formula	space group	system	theory	remark	result	experiment
chalcopyrite ZnSnP2	I-42d	Al on Zn's site, in the growth that favours it most	r2SCAN with HSE06 band edges	-	ΔE$_{f}$(q = +1) with the Fermi energy at the VBM -0.63 eV; ΔE$_{f}$(q = 0) with the Fermi energy at the VBM 1.03 eV	-
RbNpWO$_{6}$	#74	-	r2SCAN shifted to the HSE06 gap	-	computed energy difference ΔE (absorption onset minus band gap) 0.14 eV; energy at which direct absorption first reaches 10 per micrometre 2.53 eV; direct absorption coefficient at 589 nm 0.00 per μm; η$_{max}$ of an ideal 0.5 μm thick solar cell (direct transitions only) 16.2 %	-
K$_{2}$CuCoH$_{6}$	-	(11-20) film, about 11 Å thick (on the ordered crystal's own axes)	HISS	-	computed bandgap energy 2.55 eV	-
Cs$_{2}$KAlSb$_{2}$	#72	-	r2SCAN+rVV10	-	per-atom electron population of the occupied Cs(5p) states 6.0; Cs 5p-band center vs. VBM (occupied states) -9.72 eV; per-atom electron population of the occupied K(3p) states 6.0; K 3p-band center vs. VBM (occupied states) -14.82 eV; per-atom electron population of the occupied Al(3p) states 2.0; per-atom electron population of the occupied Sb(5s) states 1.6	-
high-temperature clinoenstatite (magnesium metasilicate)	#15	Ce on the Mg site ($\mathrm{Ce_{Mg}}$), site 4e at 0 0.74 0.25	r2SCAN with HSE06 band edges	further charges may be stable	transition level ε(1+/2+) measured from the VBM 1.98 eV; transition level ε(1+/2+) measured down from the CBM 4.60 eV; transition level ε(0/1+) measured from the VBM 6.24 eV; transition level ε(0/1+) measured down from the CBM 0.34 eV	-
Zn$_{2}$Mn$_{3}$O$_{8}$	#186	-	r2SCAN+U	-	Zn RMS displacement per axis at 0 K 0.040 angstrom; Mn RMS displacement per axis at 0 K 0.035 angstrom; O RMS displacement per axis at 0 K 0.051 angstrom	-
Hf3Pd2Si4	C2/m	-	r²SCAN	-	computed band gap with SOC 0.00 eV	-
Ba2Pd2Ag	C2/c	on the lattice of Sr2Pd2Ag	MACE-MPA-0 (machine-learned potential)	-	Voigt–Reuss–Hill shear modulus 19.93 GPa; E$_{Hill}$ 53.87 GPa; Hill-averaged Poisson ratio 0.352; polycrystalline longitudinal elastic wave velocity v$_{l}$ 3.340 km s⁻¹; transverse acoustic velocity v$_{T}$ in polycrystalline form 1.598 km s⁻¹; Debye temperature (elastic) 182.2 K	-
Mn$_{3}$Co$_{4}$Sb	#139	-	r2SCAN + spin-orbit coupling	-	Co orbital moment for magnetization along the a axis 0.027 μB	-
monoclinic germanium monophosphide	-	electrons	HSE06 + spin-orbit coupling	-	thermopower S with 1e+18 carriers/cm³ at 600 K -634 μV/K; thermopower S with 1e+19 carriers/cm³ at 600 K -438 μV/K; thermopower S with 1e+20 carriers/cm³ at 600 K -254 μV/K; thermopower S with 1e+21 carriers/cm³ at 600 K -112 μV/K	-
MnFe$_{2}$Pd$_{3}$	#123	-	GGA-PBEsol	not the ground state	atomic volume 13.5 Å3/atom	-
RhPt$_{5}$Pd$_{4}$	#123	(110)-oriented surface, 7.8 Å film	r2SCAN+SOC	-	electron work function 5.31 eV	-
NaRuO2	C2/m	-	HSE	-	computed smallest valence-to-conduction band separation at the same k-point 1.05 eV	-
CuAuIn2	Amm2	-	r²SCAN	-	interband contribution to ε$_{2}$ at 0.5 eV 77; interband contribution to ε$_{2}$ at 0.75 eV 74; interband contribution to ε$_{2}$ at 1 eV 53; interband contribution to ε$_{2}$ at 1.25 eV 28; interband contribution to ε$_{2}$ at 1.5 eV 20; interband contribution to ε$_{2}$ at 2 eV 20	-
Cs$_{2}$HfBrI$_{5}$	#107	Te on the Br site ($\mathrm{Te_{Br}}$), 1 in 4	r²SCAN	-	substitution energy 2.84 eV	-
Pb2MgUO6	P21/c	-	r²SCAN	-	elastic constant C$_{11}$ 157 GPa; elastic constant C$_{12}$ 69.9 GPa; elastic constant C$_{13}$ 69.3 GPa; elastic constant C$_{22}$ 148 GPa; elastic constant C$_{23}$ 62.3 GPa; elastic constant C$_{33}$ 101 GPa	-
Ni$_{3}$Si$_{0.5}$Ga$_{0.5}$	#221	random alloy	r²SCAN	-	mixing enthalpy 0.4 meV atom⁻¹; enthalpic interaction parameter 0.006 eV per shared site; spin magnetisation per atom 0.16 μB/atom; theoretical density 8.70 g/cc; relative volume deviation from Vegard's law 0.0 %	-
In$_{2}$Se$_{3}$ (indium sesquiselenide)	#44	-	r2SCAN+rVV10	-	ΔE$_{hull}$ 14 meV atom⁻¹; atomisation energy per atom 3.34 eV atom⁻¹; theoretical density 5.33 g/cc	In2Se3 (hexagonal): density = 5.8 g/cm³ (298 K); In2Se3 (phase not stated): cohesive energy = 3.05 eV per atom (heats of formation)
Rb$_{2}$AuBi	#63	on the lattice of Rb2AgBi	PET-OMat-S (machine-learned potential)	-	wavenumber of the lowest-lying optical phonon at the Brillouin zone centre (negative if imaginary) 21.78 cm^-1	-
melt-quenched amorphous Ta$_{19.2}$Nb$_{5.8}$Si$_{2}$Zr$_{2}$O$_{70.8}$	-	-	r²SCAN	a learned potential made the glass	ε(0) 17.261	-
film of orthorhombic BiInO$_{3}$(010) on cubic CdS(110)	-	-	r2SCAN+rVV10 with HSE06 band edges	-	valence band discontinuity ΔE$_{v}$ (positive if higher in BiInO$_{3}$) -0.359 eV	-
La₃GaOS₅	Pnma, no. 62	(001)-oriented surface, terminated by GaS over S and La	r²SCAN	-	isotropic surface stress f (tensile positive) 0.3 N/m	-
hexagonal NaO(10$\bar{1}$0) deposited on cubic CaF$_{2}$(110)	-	-	r2SCAN+rVV10	-	ideal work of separation (W$_{sep}$) 0.95 J m-2; closest atomic contact across the interface 2.15 angstrom; dipole-induced potential shift at the interface 0.24 eV	-
Cs2LiLuCl6	Fm-3m	-	HSE06+BSE	doubtful	ground-state direct-exciton binding energy 1.628 eV; lowest dipole-allowed exciton energy 5.329 eV; refractive index at λ = 589 nm from the Bethe–Salpeter equation 1.841	-